Computed values

Compound, Space group, System, Functional, Remark, Result
zircon-type HfSiO4, -, N at an interstitial site (N_{i}), DD-RSH-CAM, -, "zero-phonon line for electron capture in charge state 0 4.62 eV; Franck-Condon shift d_FC for capture of an electron by a center of charge 0 1.81 eV; average phonon energy for electron capture in charge state 0 85 meV; Huang–Rhys factor S (lower bound, electron capture, q = 0) 21.2; classical nonradiative multiphonon (NMP) barrier for electron capture in charge state 0 1.09 eV; vertical emission energy for radiative electron capture by the 0 state 2.81 eV"
24R-SiC, "R3m, #160", interstitial C (C_{i}), r2SCAN with HSE06 band edges, -, "zero-phonon line for electron capture in charge state +2 1.62 eV; Franck-Condon shift d_FC for capture of an electron by a center of charge +2 0.42 eV; average phonon energy for electron capture in charge state +2 113 meV; Huang–Rhys factor S (lower bound, electron capture, q = +2) 3.7; classical nonradiative multiphonon (NMP) barrier for electron capture in charge state +2 0.86 eV; vertical emission energy for radiative electron capture by the +2 state 1.20 eV"
Y6MoO12, "R-3, #148", H at an interstitial site (H_{i}), DD-RSH-CAM, further charges may be stable, zero-phonon energy for hole capture at a centre of charge 0 3.46 eV; Franck-Condon shift d_FC for capture of a hole by a center of charge 0 1.16 eV; mean energy of the phonons coupled to hole capture by a centre of charge 0 76 meV; lower limit of the Huang-Rhys parameter for hole capture at q = 0 15.3; classical barrier height E_b for nonradiative h⁺ capture at q = 0 1.13 eV; PL band maximum ħω_max for radiative capture of a VBM hole in charge state 0 2.30 eV
InAlP2, "P-4m2, #115", antisite P on the In sublattice (P_{In}), r2SCAN with HSE06 band edges, -, zero-phonon energy for hole capture at a centre of charge 0 1.30 eV; Franck-Condon shift d_FC for capture of a hole by a center of charge 0 0.20 eV; mean energy of the phonons coupled to hole capture by a centre of charge 0 36 meV; lower limit of the Huang-Rhys parameter for hole capture at q = 0 5.5; classical barrier height E_b for nonradiative h⁺ capture at q = 0 1.51 eV; PL band maximum ħω_max for radiative capture of a VBM hole in charge state 0 1.10 eV
Cs2HfF6, "P-3m1, #164", Ba substituting for Cs (Ba_{Cs}), r2SCAN with HSE06 band edges, further charges may be stable, zero-phonon energy for hole capture at a centre of charge 0 7.48 eV; Franck-Condon shift d_FC for capture of a hole by a center of charge 0 1.68 eV; mean energy of the phonons coupled to hole capture by a centre of charge 0 46 meV; lower limit of the Huang-Rhys parameter for hole capture at q = 0 36.7; classical barrier height E_b for nonradiative h⁺ capture at q = 0 4.99 eV; PL band maximum ħω_max for radiative capture of a VBM hole in charge state 0 5.80 eV
AgHg2GaS4, I-42m, Ga vacancy, r2SCAN with HSE06 band edges, further charges may be stable, zero-phonon energy for hole capture at a centre of charge +2 0.70 eV; Franck-Condon shift d_FC for capture of a hole by a center of charge +2 0.69 eV
Ba2Ge2Te5, "Pna21, #33", "Sb substituting for Te (Sb_{Te}), site at 0.06 0.68 0.95, multiplicity 4, Wyckoff letter a", r2SCAN+rVV10 with HSE06 band edges, -, "zero-phonon line for electron capture in charge state 0 0.78 eV; Franck-Condon shift d_FC for capture of an electron by a center of charge 0 0.19 eV; average phonon energy for electron capture in charge state 0 15 meV; Huang–Rhys factor S (lower bound, electron capture, q = 0) 12.9; classical nonradiative multiphonon (NMP) barrier for electron capture in charge state 0 0.45 eV; vertical emission energy for radiative electron capture by the 0 state 0.59 eV"
γ-GaSe, -, "F substituting for Se (F_{Se}), site at 0 0 0.29, multiplicity 3, Wyckoff letter a", r2SCAN+rVV10 with HSE06 band edges, -, "zero-phonon line for electron capture in charge state 0 1.03 eV; Franck-Condon shift d_FC for capture of an electron by a center of charge 0 0.83 eV; average phonon energy for electron capture in charge state 0 13 meV; Huang–Rhys factor S (lower bound, electron capture, q = 0) 64.1; classical nonradiative multiphonon (NMP) barrier for electron capture in charge state 0 0.01 eV"